Calculated properties

| Formula | Symmetry | Case | Functional | Remark | Result |
|---|---|---|---|---|---|
| Al1 La2 O6 V1 | P2_1/c | - | HSE06 | - | optical dielectric constant 4.52; index of refraction (n) 2.13; birefringence magnitude 0.078; R (below Eg) 0.130; electronic part of the polarisability (αel) 14.9 Å³ per formula unit |
| Cr2 Pt8 W1 | Immm | - | r2SCAN | - | net spin moment 0.00 Bohr magnetons per atom |
| Hf2 S6 Zr1 | Cm | +1% axial strain in the [100] direction | r²SCAN0 | - | computed minimum direct band gap 2.847 eV; energy difference ΔE with respect to the unstrained lattice 0.686 meV/atom; longitudinal stress in uniaxial tension (+) or compression (−) 0.972 GPa |
| Ga1 Ir1 V1(10-10) surface | P-62m | film thickness 12.4 Å | HSE06 | doubtful: it includes the strain energy of another functional's geometry | surface formation energy 2.65 J/m^2 |
| Cr2 Se4 Ti1 | Cm | - | r2SCAN | - | compression modulus 67 GPa |
| Zr2TiPtS8 | P2/m | - | rev-vdW-DF2 | doubtful: the gap is so narrow that the bands may be inverted | hole effective mass (harmonic mean over directions) 0.627 m_0 |
| Ba1 F1 P1 | Cmcm | - | HSE06 | - | computed band-gap energy 0.00 eV |
| La3 Mg2 Pd4 | C2/m | - | r2SCAN | - | volume 23.6 Å³/atom |